Computed values

At the DFT-r2SCAN level, hexagonal BaScZn4 (P6/mmm, no. 191) shows a colour CIELAB (L*) of 74, a colour CIELAB (a*) of -2, a colour CIELAB (b*) of 1 and a colour CIELAB (C*) of 2.
At the DFT-r2SCAN level, Mg5Rh6Sb (Immm) shows a colour CIELAB (L*) of 79, a colour CIELAB (a*) of 1, a colour CIELAB (b*) of 3 and a colour CIELAB (C*) of 3.
According to DFT-r2SCAN, monoclinic Ca5YS6 (C2/m, no. 12) has a colour CIELAB (L*) of 36, a colour CIELAB (a*) of -2, a colour CIELAB (b*) of -10 and a colour CIELAB (C*) of 11.
According to DFT-r2SCAN, CoRu4Ir4 (I4/mmm) has a colour CIELAB (L*) of 90, a colour CIELAB (a*) of 0.00, a colour CIELAB (b*) of 2 and a colour CIELAB (C*) of 2.
At the DFT-r2SCAN level, rhombohedral SrPdPtIn (R3m, no. 160) shows a colour CIELAB (L*) of 79, a colour CIELAB (a*) of -4, a colour CIELAB (b*) of 9 and a colour CIELAB (C*) of 10.
At the DFT-r2SCAN level, monoclinic Pd3BiSb (C2/m, no. 12) shows a colour CIELAB (L*) of 81, a colour CIELAB (a*) of 1, a colour CIELAB (b*) of 5 and a colour CIELAB (C*) of 5.
At the DFT-r2SCAN level, monoclinic PdAg2Au6 (C2/m, no. 12) shows a colour CIELAB (L*) of 82, a colour CIELAB (a*) of 1, a colour CIELAB (b*) of 7 and a colour CIELAB (C*) of 7.
According to DFT-r2SCAN, monoclinic MgRh4Ir3 (C2/m, no. 12) has a colour CIELAB (L*) of 90, a colour CIELAB (a*) of 0.00, a colour CIELAB (b*) of 3 and a colour CIELAB (C*) of 3.
At the DFT-r2SCAN level, BaNi2Bi2 (C2/m) shows a colour CIELAB (L*) of 68, a colour CIELAB (a*) of 0.00, a colour CIELAB (b*) of 0.00 and a colour CIELAB (C*) of 0.00.
At the DFT-r2SCAN level, hexagonal Y2Fe3Al (P63/mmc, no. 194) shows a colour CIELAB (L*) of 78, a colour CIELAB (a*) of 0.00, a colour CIELAB (b*) of 1 and a colour CIELAB (C*) of 1.
At the r2SCAN+rVV10 level, La6NiOs2Br3 (C2/m) shows a colour CIELAB (L*) of 67, a colour CIELAB (a*) of -3, a colour CIELAB (b*) of -1 and a colour CIELAB (C*) of 3.
At the DFT-r2SCAN level, orthorhombic Sc4Cu3Zn (Pmmm, no. 47) shows a colour CIELAB (L*) of 68, a colour CIELAB (a*) of 5, a colour CIELAB (b*) of 4 and a colour CIELAB (C*) of 6.
According to DFT-r2SCAN, D019 Mg3Sn has a colour CIELAB (L*) of 90, a colour CIELAB (a*) of 1, a colour CIELAB (b*) of -1 and a colour CIELAB (C*) of 2.
According to DFT-r2SCAN, rhombohedral CaPd4Zn2In (R-3m, no. 166) has a colour CIELAB (L*) of 76, a colour CIELAB (a*) of 7, a colour CIELAB (b*) of 5 and a colour CIELAB (C*) of 9.
According to DFT-r2SCAN, hexagonal Sr2LaAu6 (P6/mmm, no. 191) has a colour CIELAB (L*) of 74, a colour CIELAB (a*) of -6, a colour CIELAB (b*) of 13 and a colour CIELAB (C*) of 14.
According to DFT-r2SCAN, orthorhombic CaAg2Ga5 (Immm, no. 71) has a colour CIELAB (L*) of 88, a colour CIELAB (a*) of 0.00, a colour CIELAB (b*) of 1 and a colour CIELAB (C*) of 1.
According to DFT-r2SCAN, tetragonal La2Rh4AuSb3 (P-4m2, no. 115) has a colour CIELAB (L*) of 75, a colour CIELAB (a*) of -3, a colour CIELAB (b*) of 1 and a colour CIELAB (C*) of 3.
According to DFT-r2SCAN, tetragonal Sr2AgGa7 (P-4m2, no. 115) has a colour CIELAB (L*) of 81, a colour CIELAB (a*) of -3, a colour CIELAB (b*) of 1 and a colour CIELAB (C*) of 3.
According to DFT-r2SCAN, Ru2AuZn9 (P4/mmm) has a colour CIELAB (L*) of 80, a colour CIELAB (a*) of 1, a colour CIELAB (b*) of 6 and a colour CIELAB (C*) of 6.
According to DFT-r2SCAN, hexagonal Zr3NiRh2Al3 (P-62m, no. 189) has a colour CIELAB (L*) of 81, a colour CIELAB (a*) of -3, a colour CIELAB (b*) of 5 and a colour CIELAB (C*) of 6.
At the DFT-r2SCAN level, monoclinic La4RhSn (C2/c, no. 15) shows a colour CIELAB (L*) of 78, a colour CIELAB (a*) of 1, a colour CIELAB (b*) of 4 and a colour CIELAB (C*) of 4.
According to DFT-r2SCAN, tetragonal ordered Mg0.5Zn0.5Ga3 (P4/mmm, no. 123) has a colour CIELAB (L*) of 97, a colour CIELAB (a*) of 0.00, a colour CIELAB (b*) of 0.00 and a colour CIELAB (C*) of 0.00.
According to DFT-r2SCAN, orthorhombic La3Mg2Ag (Cmmm, no. 65) has a colour CIELAB (L*) of 80, a colour CIELAB (a*) of -2, a colour CIELAB (b*) of 2 and a colour CIELAB (C*) of 3.
According to DFT-r2SCAN, rhombohedral Ta6V7 (R-3m, no. 166) has a colour CIELAB (L*) of 82, a colour CIELAB (a*) of 0.00, a colour CIELAB (b*) of 0.00 and a colour CIELAB (C*) of 0.00.